Simulation summary

RbCr₂O₄ (rubidium chromium oxide) (C2/m) / PBE / mass per unit volume 4.22 g/cm^3 / formation energy ΔE_cp relative to the most competing phases 71 meV atom⁻¹ / atomisation energy per atom 4.96 eV per atom / electronic density of states at the Fermi level N(E_F) 0.73 per eV per atom
ordered Si₀.₅Sn₀.₂₅Ge₀.₂₅ (Pmm2), superlattice period 1 + 1 / PBEsol / mean separation ⟨d⟩ between tin and its 4 closest neighbors 2.615 angstrom